First-principles data

Crystal, Space group, Method, Remark, Result
YAuSi, "P6₃mc, hexagonal", SCAN, doubtful, volume of the unit cell (Z = 2) 122.2 Å³
RuCuGa₂, "Fm3̄m, cubic", MS-B86bl, -, unit cell volume (Z = 4) 214.0 Å³
SrNi₂Mg₃, "P6/mmm, hexagonal", r²SCAN-L, -, cell volume (Z = 1) 122.4 Å³; volume per atom 20.41 Å³
CoNiCu₂, "P6̄m2, hexagonal", HSE06, doubtful, cell volume (8 atoms) 94.00 Å³
Sr₂CoZnO₂S₂, "P3m1, trigonal", BEEF-vdW, -, conventional cell volume (8 atoms) 157.1 Å³
HfZr₅Ga₃N₃, "Cm, monoclinic", HSE06, -, cell volume V (24 atoms) 382.5 Å³; volume per atom 15.94 Å³
C₄N₄S₄, "C2/m, monoclinic", HSE06+D3, -, unit-cell volume 386.9 Å³; number of formula units Z 2
antiperovskite La₃AlN, "Pm3̄m, cubic", r2SCAN, -, conventional cell volume (5 atoms) 132.3 Å³; volume per atom 26.45 Å³